Calculated properties

With rev-vdW-DF2, we obtain for Sc2S2Se in R-3m a unit cell volume (hexagonal axes) of 333.3 Å³, a number of atoms in the cell of 15 and a volume per atom of 22.22 Å³.

With SOGGA, we obtain for Ti2CuAl3 in P2/m a unit cell volume of 88.74 Å³ and a number of formula units Z of 1.

With DFT-r2SCAN, we obtain for GaTiN in Pmmn a unit cell volume (78 atoms) of 975.0 Å³.

With SevenNet-l3i5 (machine-learned potential), we obtain for rhombohedral AlInO<sub>3</sub> in R-3c a unit cell volume (hexagonal axes, 30 atoms) of 307.8 Å³.

With optB88-vdW, we obtain for tetragonal RhPt in P4/mmm a unit cell volume of 29.96 Å³ and a number of formula units Z of 1.

With r²SCAN+rVV10, we obtain for orthorhombic NaCd<sub>30</sub>MoTe<sub>24</sub>Se<sub>8</sub> in Cmm2 a unit cell volume (Z = 2) of 4211 Å³ and a volume per atom of 32.90 Å³.

With DFT-r2SCAN, we obtain for CdSeO4 in Cmcm a unit cell volume of 343.7 Å³ and a number of formula units Z of 4.

With r²SCAN+rVV10, we obtain for NaCl-type lanthanum monoxide a unit cell volume (Z = 4) of 135.0 Å³.